Within WC, GeSnO₄ [Cmmm, #65] is found to have a unit cell volume of 133.3 Å³, a number of formula units Z of 2 and a volume per atom of 11.11 Å³.

Within DFT (PBEsol), NiAgCu₂ [P4/mmm, #123] is found to have a unit cell volume of 49.58 Å³, a number of atoms in the cell of 4 and a volume per atom of 12.40 Å³.

L10 MnPd was studied in DFT (PBE) (remark: not the ground state), where its unit cell volume (2 atoms) equals 30.36 Å³.

Within rev-vdW-DF2, Heusler Rh₂CuSn [Fm3̄m, #225] is found to have a unit cell volume of 243.1 Å³ and a number of atoms in the cell of 16.

Sc₂CoRhGe₂ [P2₁/m, #11] was studied in r2SCAN meta-GGA, where its unit cell volume (12 atoms) equals 191.6 Å³ and its volume per atom equals 15.97 Å³.

HfAuAl [F4̄3m, #216] was studied in r2SCAN meta-GGA, where its unit cell volume (Z = 4) equals 244.1 Å³ and its volume per atom equals 20.34 Å³.

Within rev-vdW-DF2, SbGaO3 [P4mm] is found to have a unit cell volume of 62.80 Å³, a number of formula units Z of 1 and a volume per atom of 12.56 Å³.

K2PbPCl [Cmmm] was studied in DFT (PBE) (remark: doubtful: the k-mesh, or the interpolation on it, may be too coarse), where its unit cell volume equals 346.2 Å³ and its number of formula units Z equals 2.

La₃Co₄Ge₄ [I4/mmm, #139] was studied in r2SCAN meta-GGA, where its unit cell volume equals 425.3 Å³, its number of formula units Z equals 2 and its volume per atom equals 19.33 Å³.

Within rVV10, rhombohedral silver tantalate [R3c, #161] is found to have a unit cell volume (hexagonal axes) of 376.8 Å³ and a number of atoms in the cell of 30.

Within DFT (PBE), ZrBeSi [P6₃/mmc, #194] is found to have a unit cell volume (6 atoms) of 87.48 Å³.

Within PET-OMat-S (machine-learned potential), LiNbPtZn [F4̄3m, #216] is found to have a unit cell volume (16 atoms) of 238.2 Å³ and a volume per atom of 14.88 Å³.

SrLiSi [P6₃/mmc, #194] was studied in r2SCAN meta-GGA, where its unit cell volume equals 150.2 Å³ and its number of atoms in the cell equals 6.

KRbZrF₆ [P3̄m1, #164] was studied in r2SCAN meta-GGA, where its unit cell volume (18 atoms) equals 295.3 Å³.

Within DFT (PBE), Hf₃InB [Pm3̄m, #221] is found to have a unit cell volume (Z = 1) of 97.65 Å³.

B2 AgSc [Pm-3m] was studied in AM05, where its unit cell volume (2 atoms) equals 38.86 Å³.